First-principles data

crystal	symmetry	functional	result
ZrNb4VN6 (zirconium niobium vanadium nitride)	P3m1, #156	PET-OMat-S (machine-learned potential)	unit cell volume 130.8 Å³; number of atoms in the cell 12
intermetallic YZrCo3Al	R3m, #160	r2SCAN meta-GGA	unit cell volume (hexagonal axes) 269.8 Å³; number of atoms in the cell 18
SrPbZr3O8 (strontium lead zirconium oxide)	Cm, #8	MACE-MPA-0 (machine-learned potential)	unit cell volume (26 atoms) 420.5 Å³
Cs8TaNbAs2S6	R3, #146	HSE06+D3	unit cell volume (hexagonal axes) 7953 Å³; number of formula units Z 12
CaNiAsH	P3m1	r2SCAN meta-GGA	unit cell volume (4 atoms) 59.40 Å³
Sc2S2Te	Immm	DFT-LDA	unit cell volume 232.8 Å³; number of formula units Z 2
Al2PAs	I-42d	rSCAN	unit cell volume 345.5 Å³; number of formula units Z 4
rock-salt plutonium monoantimonide	-	DFT-LDA	unit cell volume (8 atoms) 224.7 Å³